Computed values

Crystal; Space group; Functional; DD-r2SCANH minimum direct gap minus fundamental gap [eV]
PbFCl-type BaHCl; -; DD-r2SCANH with spin-orbit coupling; 0.00
AgAlSeS; P3m1, no. 156; DD-r2SCANH with spin-orbit coupling; 0.05
BaBr2·2H2O; P4/nmm, no. 129; DD-r2SCANH with spin-orbit coupling; 0.01
Mg2ZnP2; P3m1, no. 156; DD-r2SCANH with spin-orbit coupling; 0.58
NaScS2; R-3m, no. 166; DD-r2SCANH; 0.94
ZnAl2O4 spinel; Fd-3m, no. 227; DD-r2SCANH with spin-orbit coupling; 0.00
NaTa(BO3)2; R-3, no. 148; DD-r2SCANH with spin-orbit coupling; 0.34
CaTiO3; R3c, no. 161; DD-r2SCANH; 0.10